[r2SCAN+rVV10] melt-quenched amorphous Sn0.73Ge0.21Zr0.06O2 (remark: a learned potential made the glass): density (d) = 5.914 g cm⁻³, elastic modulus (E) = 104.401 GPa, mean cation coordination number = 5.608, mean bond length ⟨d⟩ = 2.023 Å, formation energy = -1.823 eV/atom
[r2SCAN+rVV10] melt-quenched amorphous Sn0.55In0.39W0.06O1.86 (remark: a learned potential made the glass): mass per unit volume = 6.63 g cm⁻³
[r2SCAN+rVV10] CsAuSe in Cmcm: theoretical density = 6.49 g cm⁻³
[r2SCAN meta-GGA] ZrWB3 in Cmcm: theoretical density = 8.90 g cm⁻³, decomposition energy ΔEd (compound minus competing phases) = 588 meV per atom, cohesion energy = 6.65 eV/atom, density of states at the Fermi energy = 0.32 per eV per atom
[r2SCAN meta-GGA] ScTi3N4 in Pm-3m: theoretical density = 5.13 g cm⁻³, decomposition energy ΔEd (compound minus competing phases) = 34 meV per atom, cohesion energy = 6.62 eV/atom, density of states at the Fermi energy = 0.39 per eV per atom
[r2SCAN meta-GGA] ScIn2Al2Sb5 in R3m: theoretical density = 4.715 g cm⁻³, mean NN distance = 2.750 Å, unit cell dimension a = 4.521 Å, lattice parameter c = 111.9 Å, average distance from the Sb site to its 4 nearest neighbors = 2.780 Å
[r2SCAN+rVV10] Ta5Ge2As in I4/mcm: theoretical density = 14.31 g cm⁻³, decomposition energy ΔEd (compound minus competing phases) = 72 meV per atom, cohesion energy = 6.96 eV/atom, density of states at the Fermi energy = 0.46 per eV per atom
[r2SCAN meta-GGA] Zr2GeO2 in Pmma: theoretical density = 5.83 g cm⁻³, decomposition energy ΔEd (compound minus competing phases) = 60 meV per atom, cohesion energy = 6.72 eV/atom, density of states at the Fermi energy = 0.16 per eV per atom
[r2SCAN+rVV10] melt-quenched amorphous silicon aluminum oxynitride (Al/(Si+Al) = 0.47, N/(N+O) = 0.37) (remark: a learned potential made the glass): mass per unit volume = 2.93 g cm⁻³
[r2SCAN meta-GGA] K4ZnBiSb in R3m: theoretical density = 2.992 g cm⁻³, mean NN distance = 3.137 Å, unit cell dimension a = 6.044 Å, lattice parameter c = 29.07 Å, mean shortest distance from Sb to any other atom = 2.476 Å, mean shortest distance from Bi to any other atom = 2.545 Å
[r2SCAN meta-GGA] Hf2WB6 in R-3m: theoretical density = 11.85 g cm⁻³, decomposition energy ΔEd (compound minus competing phases) = 100 meV per atom, cohesion energy = 7.16 eV/atom, density of states at the Fermi energy = 0.25 per eV per atom
[r2SCAN meta-GGA] Al2Si2O7 in C2/c: theoretical density = 3.19 g cm⁻³, decomposition energy ΔEd (compound minus competing phases) = 8 meV per atom, cohesion energy = 6.46 eV/atom; vs experiment: Al2Si2O7 (metakaolinite): density 2.6 g/cm³ (298 K)
[r2SCAN+D4] Ta3Te4Se2 in C2/m: theoretical density = 8.67 g cm⁻³, decomposition energy ΔEd (compound minus competing phases) = 11 meV per atom, density of states at the Fermi energy = 0.35 per eV per atom
[r2SCAN+rVV10] In5As3Se3 in Pmm2: theoretical density = 5.38 g cm⁻³, decomposition energy ΔEd (compound minus competing phases) = 14 meV per atom, cohesion energy = 3.25 eV/atom
[r2SCAN meta-GGA] LuTi7N8 in Fm-3m: theoretical density = 6.52 g cm⁻³, decomposition energy ΔEd (compound minus competing phases) = 54 meV per atom, cohesion energy = 6.62 eV/atom, density of states at the Fermi energy = 0.41 per eV per atom
[r2SCAN meta-GGA] Zr2Co17 in R-3m: theoretical density = 8.59 g cm⁻³, cohesion energy = 4.90 eV/atom, density of states at the Fermi energy = 0.76 per eV per atom
[r2SCAN meta-GGA] Ti2In in Cmcm: theoretical density = 6.324 g cm⁻³, mean NN distance = 2.879 Å, unit cell dimension a = 3.918 Å, lattice constant b = 13.38 Å, lattice parameter c = 4.218 Å, average distance from In to its 10 nearest neighbors = 2.948 Å
[r2SCAN meta-GGA] BeHg2Te3 in P3m1: theoretical density = 7.067 g cm⁻³, mean NN distance = 2.640 Å, unit cell dimension a = 4.424 Å, lattice parameter c = 10.99 Å, average distance from the Hg site to its 4 nearest neighbors = 2.801 Å
[r2SCAN meta-GGA] YPd12Bi3 in P4/mmm: theoretical density = 12.02 g cm⁻³, decomposition energy ΔEd (compound minus competing phases) = 16 meV per atom, cohesion energy = 4.15 eV/atom, density of states at the Fermi energy = 0.51 per eV per atom
[HSE06+D3] WSSe in R3m: theoretical density = 8.556 g cm⁻³, mean NN distance = 2.435 Å
[r2SCAN meta-GGA] a-Co0.64B0.26Si0.1 (remark: a learned potential made the glass): mass per unit volume = 7.66 g cm⁻³
[r2SCAN+rVV10] Ta(BF4)F4 in I-42m: theoretical density = 4.79 g cm⁻³, decomposition energy ΔEd (compound minus competing phases) = 109 meV per atom, cohesion energy = 5.36 eV/atom
[r2SCAN meta-GGA] TmCo6Ge6 in P6/mmm: theoretical density = 9.29 g cm⁻³
[r2SCAN meta-GGA] Al0.933Co0.067P in F-43m, randomly mixed alloy: theoretical density = 2.47 g cm⁻³